First-principles data

When Zn2SiO4 phase III (+1.5% shear strain between [001] and [010]) is calculated with PET-OMat-S+D3(BJ) (machine-learned potential), the lowest ω_opt(Γ) (< 0 if imaginary) is 66.98 cm⁻¹.
When monoclinic K2CaIBr3 (space group Cm, #8) is calculated with MN15-L, the calculated band gap is 3.8 eV.
When tetragonal Tl2MoCl6 (space group I4/mmm, #139) is calculated with r2SCAN+U+rVV10 shifted to the HSE06 gap, the n_⊥c (λ = 589 nm) is 2.55 and the refractive index along the c axis at 589 nm is 2.20.
We ran rVV10 on a sheet of monoclinic HfPt2S3Se3 (space group Cm, #8) (3 layers) and found that its energy of cleavage is 0.5 J m-2.
When the (101) surface of MgHgSi2As4 (space group I-4) (ending in half a plane of Hg over As) is calculated with r²SCAN, the work function Φ is 4.3 eV.
When electrons in ZnSn2O5 (space group Cmcm) is calculated with r2SCAN with spin–orbit coupling, the Seebeck coefficient S at T = 900 K and doping concentration 1e+18 cm⁻³ is -460 μV/K, the Seebeck coefficient S at T = 900 K and doping concentration 1e+19 cm⁻³ is -266 μV/K and the Seebeck coefficient S at T = 900 K and doping concentration 1e+20 cm⁻³ is -104 μV/K.
We ran r2SCAN+rVV10 on La6Ge2SbTe3 (space group C2/m) and found that its elastic tensor component C11 is 132 GPa, its elastic tensor component C12 is 18.5 GPa, its elastic tensor component C13 is 23.9 GPa, its elastic tensor component C22 is 103 GPa, its elastic tensor component C23 is 55.3 GPa and its elastic tensor component C33 is 95.6 GPa.
We ran r²SCAN on hexagonal BaPdO3 (space group P6_3mc, #186) and found that its electron polaron coupling constant α is 3.57, its electron polaron binding energy is 129 meV, its polaron effective mass m*_p (electron) is 3.6 m0, its dimensionless Fröhlich hole–phonon coupling constant is 6.14 and its mean energy of the longitudinal polar phonons is 35 meV.
We ran r2SCAN+rVV10 on triclinic AgVICl6 (space group P1, #1) and found that its Cl 3p PDOS per atom integrated over occupied states is 5.3 and its normalized first moment of the occupied Cl 3p projected density of states about the VBM is -3.02 eV.
We ran HSE06 on the (101) surface of Zr4RuRh (space group P4/mmm) (9.4 Å film) and found that its work function Φ is 3.0 eV.
We ran r2SCAN+rVV10 shifted to the HSE06 gap on triclinic C2H8Br3CuNO (space group P-1, #2) and found that its calculated absorption onset relative to the band gap is 0.01 eV, its direct optical absorption onset E_onset at 10 μm⁻¹ is 2.35 eV, its coefficient of direct absorption for 589 nm light is 0.00 per μm and its maximum theoretical PV efficiency for a 0.5-micrometer-thick absorber (direct absorption only) is 14.6 %.
When rhombohedral Y3ScS6 (space group R-3, #148) is calculated with r²SCAN, the energy separation between the two highest valence bands is 0.00 eV.